With SevenNet-l3i5 (machine-learned potential), we obtain for Sr$_{2}$ScPt$_{4}$Ga$_{3}$ (P$\bar{4}$m2, #115) a volume per atom of 20.9 Å³/atom. Calculations on PbLa$_{2}$TiO$_{6}$ (R$\bar{3}$, #148) with HSE06 yield a volume per atom of 15.0 Å³/atom. With r2SCAN, we obtain for V$_{4}$WAl (Cmmm, #65) a volume per atom of 14.1 Å³/atom. Calculations on ScZn$_{2}$In (Ama2, #40) with r2SCAN yield a volume per atom of 18.4 Å³/atom.